Simulation summary

r2SCAN gives Lu3Cu4Si4 in Immm a lutetium 5d density of states at the Fermi energy per eV per lutetium atom of 0.33, a lutetium 4f density of states at the Fermi energy per eV per lutetium atom of 0.002, a copper 3d density of states at the Fermi energy per eV per copper atom of 0.081 and a silicon 3p density of states at the Fermi energy per eV per silicon atom of 0.15.
r2SCAN predicts that Y2RuZn in P4/mmm has an yttrium 4d density of states at the Fermi energy per eV per yttrium atom of 0.64, a ruthenium 4d density of states at the Fermi energy per eV per ruthenium atom of 0.44 and a zinc 3d density of states at the Fermi energy per eV per zinc atom of 0.013.
r2SCAN gives Sc3ZrSn in P21/m a scandium 3d density of states at the Fermi energy per eV per scandium atom of 0.67, a zirconium 4d density of states at the Fermi energy per eV per zirconium atom of 0.81, a tin 5s density of states at the Fermi energy per eV per tin atom of 0.013 and a tin 5p density of states at the Fermi energy per eV per tin atom of 0.14.
r2SCAN predicts that Ti6CuGa2 in P-62m has a titanium 3d density of states at the Fermi energy per eV per titanium atom of 0.81, a copper 3d density of states at the Fermi energy per eV per copper atom of 0.11, a gallium 4s density of states at the Fermi energy per eV per gallium atom of 0.007 and a gallium 4p density of states at the Fermi energy per eV per gallium atom of 0.17.
r2SCAN gives Zr6RuGe2 in P-62m a zirconium 4d density of states at the Fermi energy per eV per zirconium atom of 1.27, a ruthenium 4d density of states at the Fermi energy per eV per ruthenium atom of 0.78, a germanium 4s density of states at the Fermi energy per eV per germanium atom of 0.014 and a germanium 4p density of states at the Fermi energy per eV per germanium atom of 0.36.
r2SCAN gives V4FeGaC2 in P-6m2 a vanadium 3d density of states at the Fermi energy per eV per vanadium atom of 0.71, an iron 3d density of states at the Fermi energy per eV per iron atom of 0.56, a gallium 4s density of states at the Fermi energy per eV per gallium atom of 0.002, a gallium 4p density of states at the Fermi energy per eV per gallium atom of 0.061 and a carbon 2p density of states at the Fermi energy per eV per carbon atom of 0.042.
r2SCAN predicts that MnZr5N6 in C2/m has a manganese 3d density of states at the Fermi energy per eV per manganese atom of 0.13, a zirconium 4d density of states at the Fermi energy per eV per zirconium atom of 0.51 and a nitrogen 2p density of states at the Fermi energy per eV per nitrogen atom of 0.11.
r2SCAN+rVV10 predicts that Ba2MgGa in R3m has a barium 5d density of states at the Fermi energy per eV per barium atom of 0.67, a gallium 4s density of states at the Fermi energy per eV per gallium atom of 0.012 and a gallium 4p density of states at the Fermi energy per eV per gallium atom of 0.76.
r2SCAN predicts that Hf4Ir3Zn in I4/mmm has a hafnium 5d density of states at the Fermi energy per eV per hafnium atom of 0.44, an iridium 5d density of states at the Fermi energy per eV per iridium atom of 0.32 and a zinc 3d density of states at the Fermi energy per eV per zinc atom of 0.003.
r2SCAN gives Pd13Sn2 in P-1 a palladium 4d density of states at the Fermi energy per eV per palladium atom of 0.77, a tin 5s density of states at the Fermi energy per eV per tin atom of 0.099 and a tin 5p density of states at the Fermi energy per eV per tin atom of 0.21.
r2SCAN predicts that Y2AgAu6 in C2/m has an yttrium 4d density of states at the Fermi energy per eV per yttrium atom of 0.85, a silver 4d density of states at the Fermi energy per eV per silver atom of 0.056 and a gold 5d density of states at the Fermi energy per eV per gold atom of 0.058.
r2SCAN predicts that TaNb6Ge in R-3m has a tantalum 5d density of states at the Fermi energy per eV per tantalum atom of 0.74, a niobium 4d density of states at the Fermi energy per eV per niobium atom of 0.74, a germanium 4s density of states at the Fermi energy per eV per germanium atom of 0.048 and a germanium 4p density of states at the Fermi energy per eV per germanium atom of 0.24.
r2SCAN predicts that Na3FeSn3S8 in R-3m has an iron 3d density of states at the Fermi energy per eV per iron atom of 0.98, a tin 5s density of states at the Fermi energy per eV per tin atom of 0.24, a tin 5p density of states at the Fermi energy per eV per tin atom of 0.015 and a sulfur 3p density of states at the Fermi energy per eV per sulfur atom of 0.12.
r2SCAN predicts that Pd2In in C2/m has a palladium 4d density of states at the Fermi energy per eV per palladium atom of 0.18, an indium 5s density of states at the Fermi energy per eV per indium atom of 0.055 and an indium 5p density of states at the Fermi energy per eV per indium atom of 0.28.
r2SCAN gives Y3Fe7B2 in P63/mmc an yttrium 4d density of states at the Fermi energy per eV per yttrium atom of 0.29, an iron 3d density of states at the Fermi energy per eV per iron atom of 0.45 and a boron 2p density of states at the Fermi energy per eV per boron atom of 0.23.
r2SCAN gives Ti4Nb2Zn3C3 in C2/c a titanium 3d density of states at the Fermi energy per eV per titanium atom of 0.72, a niobium 4d density of states at the Fermi energy per eV per niobium atom of 0.80, a zinc 3d density of states at the Fermi energy per eV per zinc atom of 0.017 and a carbon 2p density of states at the Fermi energy per eV per carbon atom of 0.073.
r2SCAN predicts that BaIrSi2 in R-3m has a barium 5d density of states at the Fermi energy per eV per barium atom of 0.67, an iridium 5d density of states at the Fermi energy per eV per iridium atom of 0.62 and a silicon 3p density of states at the Fermi energy per eV per silicon atom of 0.51.
r2SCAN predicts that Ba2Ag5Au12 in R-3m has a barium 5d density of states at the Fermi energy per eV per barium atom of 0.31, a silver 4d density of states at the Fermi energy per eV per silver atom of 0.033 and a gold 5d density of states at the Fermi energy per eV per gold atom of 0.061.
r2SCAN gives Nb4FeBi2 in I4/mcm a niobium 4d density of states at the Fermi energy per eV per niobium atom of 0.50, an iron 3d density of states at the Fermi energy per eV per iron atom of 0.60, a bismuth 6s density of states at the Fermi energy per eV per bismuth atom of 0.008 and a bismuth 6p density of states at the Fermi energy per eV per bismuth atom of 0.081.
r2SCAN gives CeW2Si2C in P4/mmm a cerium 5d density of states at the Fermi energy per eV per cerium atom of 0.26, a cerium 4f density of states at the Fermi energy per eV per cerium atom of 0.91, a tungsten 5d density of states at the Fermi energy per eV per tungsten atom of 0.44, a silicon 3p density of states at the Fermi energy per eV per silicon atom of 0.12 and a carbon 2p density of states at the Fermi energy per eV per carbon atom of 0.11.
r2SCAN predicts that SrMgIr in Pnma has a strontium 4d density of states at the Fermi energy per eV per strontium atom of 0.32 and an iridium 5d density of states at the Fermi energy per eV per iridium atom of 0.46.
r2SCAN predicts that CaYCu10 in Pmmm has a calcium 3d density of states at the Fermi energy per eV per calcium atom of 0.49, an yttrium 4d density of states at the Fermi energy per eV per yttrium atom of 1.01 and a copper 3d density of states at the Fermi energy per eV per copper atom of 0.13.
r2SCAN gives SrYGa3 in Cmcm a strontium 4d density of states at the Fermi energy per eV per strontium atom of 0.42, an yttrium 4d density of states at the Fermi energy per eV per yttrium atom of 0.83, a gallium 4s density of states at the Fermi energy per eV per gallium atom of 0.008 and a gallium 4p density of states at the Fermi energy per eV per gallium atom of 0.42.
r2SCAN gives La2RuIn in Amm2 a lanthanum 5d density of states at the Fermi energy per eV per lanthanum atom of 0.68, a lanthanum 4f density of states at the Fermi energy per eV per lanthanum atom of 0.070, a ruthenium 4d density of states at the Fermi energy per eV per ruthenium atom of 0.36, an indium 5s density of states at the Fermi energy per eV per indium atom of 0.030 and an indium 5p density of states at the Fermi energy per eV per indium atom of 0.48.